## Mn20HfEr2C6 (space group Fm-3m)
PBE results
cell volume V: 1223 Å³
number of atoms in the cell: 116

## CaSb (space group P63/mmc)
r2SCAN results
unit cell volume: 130.2 Å³
number of formula units Z: 2

## Tl2MgCl4 (space group C2/m)
PET-OMat-S (machine-learned potential) results
unit cell volume (Z = 2): 398.7 Å³
volume per atom: 28.48 Å³

## Cu4MgCaO6 (space group Pmm2)
PET-OMat-S (machine-learned potential) results
unit cell volume (Z = 1): 137.0 Å³